{"formula": "HfTe2Se3", "sg": "Cmcm", "xc": "r2SCAN+rVV10", "net moment per formula unit [μB]": 0.00}
{"formula": "AuZnAl", "sg": "F-43m", "xc": "DFT (r2SCAN)", "net moment per formula unit [μB]": 0.00}
{"formula": "UMnC2", "sg": "P4/nmm", "xc": "DFT (r2SCAN)", "net moment per formula unit [μB]": 0.00}
{"formula": "Ca7Ta16TeO48", "sg": "I4/mmm", "xc": "r2SCANh", "net moment per formula unit [μB]": 0.00}
{"formula": "RhMn3Se8", "sg": "P-3m1", "xc": "DFT (r2SCAN)", "remark": "another spin order may be lower", "net moment per formula unit [μB]": 8.45}
{"formula": "Ti5Co6Cu", "sg": "Immm", "xc": "DFT (r2SCAN)", "net moment per formula unit [μB]": 3.1}
{"formula": "Bi14MoO24", "sg": "P1", "xc": "hybrid DFT (HSE06)", "net moment per formula unit [μB]": 0.00}
{"formula": "Ti2In5", "sg": "P4/mbm", "xc": "DFT (r2SCAN)", "net moment per formula unit [μB]": 0.00}
{"formula": "Ac2BeO4", "sg": "P21/c", "xc": "DFT (r2SCAN)", "net moment per formula unit [μB]": 0.00}
{"formula": "VRhGa2", "sg": "Imma", "xc": "DFT (r2SCAN)", "net moment per formula unit [μB]": 0.00}
{"formula": "BaLa4PtSi4", "sg": "Cmcm", "xc": "DFT (r2SCAN)", "net moment per formula unit [μB]": 0.84}
{"formula": "BaPbFeNbO6", "sg": "F-43m", "xc": "MGGAC", "remark": "another spin order may be lower", "net moment per formula unit [μB]": 5.00}
{"formula": "NaRhPb4", "sg": "I4/mcm", "xc": "DFT (r2SCAN)", "net moment per formula unit [μB]": 0.00}
{"formula": "Rb2MnPtF6", "sg": "I4/mmm", "xc": "DFT (r2SCAN)", "net moment per formula unit [μB]": 0.00}
{"formula": "Zr2N", "sg": "Fd-3m", "xc": "DFT (r2SCAN)", "net moment per formula unit [μB]": 0.00}
{"formula": "Co3Cu2", "sg": "R-3m", "xc": "DFT (r2SCAN)", "remark": "another spin order may be lower", "net moment per formula unit [μB]": 5.38}
{"formula": "Zr3V3SiAs2", "sg": "P-62m", "xc": "DFT-PBEsol", "remark": "another spin order may be lower", "net moment per formula unit [μB]": 2.97}
{"formula": "Hf5BN4", "sg": "Cmcm", "xc": "DFT (r2SCAN)", "net moment per formula unit [μB]": 0.00}
{"formula": "TlCu2TaTe4", "sg": "Ama2", "xc": "r2SCAN+rVV10", "net moment per formula unit [μB]": 0.00}
{"formula": "Ca2Ag2Bi2Ge2(OH)2S7", "sg": "P21/m", "xc": "r2SCAN+rVV10", "net moment per formula unit [μB]": 0.00}
{"formula": "NbNi14Sb", "sg": "P4/mmm", "xc": "DFT (r2SCAN)", "net moment per formula unit [μB]": 0.00}
{"formula": "NiIr3Pt3Ag3", "sg": "R-3m", "xc": "DFT (r2SCAN)", "net moment per formula unit [μB]": 0.00}
{"formula": "BaVF6", "sg": "R-3", "xc": "DFT (r2SCAN)", "remark": "another spin order may be lower", "net moment per formula unit [μB]": 1.00}
{"formula": "Ca2CuTa3N6", "sg": "R-3m", "xc": "r2SCAN+rVV10", "net moment per formula unit [μB]": 0.00}
{"formula": "CoPt2", "sg": "Cmcm", "xc": "DFT-PBEsol", "net moment per formula unit [μB]": 2.54}
{"formula": "EuSnSeTe", "sg": "R-3m", "xc": "hybrid DFT (HSE06)", "remark": "another spin order may be lower", "net moment per formula unit [μB]": 7.0}
{"formula": "LuScO3", "sg": "R3c", "xc": "DFT (r2SCAN)", "net moment per formula unit [μB]": 0.00}
{"formula": "Cd2AsI", "sg": "Pbam", "xc": "HSE06+D3", "net moment per formula unit [μB]": 0.00}
{"formula": "CaTiSb3", "sg": "Pbcm", "xc": "r2SCAN+rVV10", "net moment per formula unit [μB]": 0.2}
{"formula": "Rb12Ba6O", "sg": "R-3", "xc": "DFT (r2SCAN)", "remark": "the magnetic order is undecided", "net moment per formula unit [μB]": 4.82}
{"formula": "K6FeW2O12", "sg": "C2/m", "xc": "r2SCAN+U", "net moment per formula unit [μB]": 0.00}
{"formula": "Y3RuSb6", "sg": "P21/c", "xc": "r2SCAN+rVV10", "net moment per formula unit [μB]": 0.00}